Simulation summary

Within r²SCAN+rVV10, cubic cesium hexafluoroaluminate [Fm-3m] is found to have a unit cell volume of 776.0 Å³ and a number of atoms in the cell of 40. Within r²SCAN+U, MnB2O4 [C2221] is found to have a unit cell volume (Z = 4) of 247.8 Å³. Ru3Co [P63/mmc] was studied in SevenNet-l3i5 (machine-learned potential), where its cell volume V (Z = 2) equals 105.6 Å³ and its volume per atom equals 13.20 Å³. Within r2SCAN, YCoNi [Imma] is found to have a unit cell volume (12 atoms) of 184.1 Å³ and a volume per atom of 15.34 Å³. AgSbO3 [Fd-3m] was studied in vdW-DF3-opt2, where its unit-cell volume equals 1108 Å³ and its number of atoms in the cell equals 80. Within LAK, BiVO2(SeO3)2 [P21/c] is found to have a unit cell volume of 1369 Å³ and a number of atoms in the cell of 96. Within r²SCAN+U, CaCo7B16O32 [C2] is found to have a cell volume V (Z = 2) of 903.8 Å³. Ti2N2Se [Cmc21] was studied in PBE, where its cell volume equals 381.9 Å³ and its number of atoms in the cell equals 20.